First-principles data

| Formula | Symmetry | System | Theory | Work function [eV] |
|---|---|---|---|---|
| Ta4W | I4/m, no. 87 | (231) surface | PBEsol | 4.27 |
| AlTiN2 | R-3m | (10-14) surface | r2SCAN | 2.68 |
| Sr7Bi23O40 | C2/m, no. 12 | (100) surface | r2SCAN+rVV10 | 2.18 |
| Hf5Si4 | P4_12_12, no. 92 | (100) surface, top layer Si, then a half layer of Hf and Hf2Si | r2SCAN | 4.13 |
| L10 NiPt | - | (110) surface | r2SCAN | 5.06 |
| B2 SmTl | - | (100) surface, top layer a half layer of Sm, then Tl | r2SCAN | 2.53 |
| α-WB | I4_1/amd, no. 141 | (101) surface, top layer W, then B | r2SCAN | 4.57 |
| MnNiSn | P6_3/mmc, no. 194 | (11-20) surface, 8.6 Å thick | r2SCAN | 4.60 |
| Au2ZrAl | Fm-3m, no. 225 | (110) surface, top layer Au2ZrAl, then Au2ZrAl | r2SCAN | 4.56 |
| La2Au4GeSi3 | P-4m2, no. 115 | (112) surface, top layer AuSi, then La2Au2GeSi | r2SCAN | 3.98 |
| MoRu3 | P6_3/mmc, no. 194 | (20-21) surface | r2SCAN | 4.79 |
| Nb2Co3Ga | P6_3/mmc, no. 194 | (10-12) surface | r2SCAN | 3.95 |
| Ce2Sb | I4/mmm, no. 139 | (103) surface, top layer Ce, then Sb | r2SCAN+rVV10 | 3.28 |
| V5WRu4 | P4/mmm, no. 123 | (101) surface, 11.7 Å thick | LDA | 3.85 |
| BiSb | Pnma, no. 62 | (001) surface | r2SCAN+D4 | 4.14 |
| ScMn6Ge6 | P6/mmm | (0001) surface, ending in 2 Ge over Ge | r2SCAN | 5.04 |
| Ac5Ge3 | P6_3/mcm, no. 193 | (11-22) surface | r2SCAN+rVV10 | 2.94 |
| MoB3 | R-3m | (01-12) surface, ending in MoB2 over MoB2 | r2SCAN | 4.77 |
| Mg3Ta2Al18 | Fd-3m | (100) surface, ending in 2 Al over 4 Al | r2SCAN | 4.25 |
| Ni4Pd | I4/m, no. 87 | (121) surface | r2SCAN+rVV10 | 4.89 |
| Ti9O2N4 | P-3c1, no. 165 | (10-10) surface, top layer 0.5 Ti (out of Ti3O2), then Ti3N2 | r2SCAN | 3.24 |
| Ta3W | P4/mmm, no. 123 | (106) surface | r2SCAN | 4.87 |
| In5Bi | R32 | (01-12) surface, ending in In over In and In | r2SCAN | 4.02 |
| NbNi3 | R-3m, no. 166 | (0001) surface, 19.2 Å thick | EV93 | 4.27 |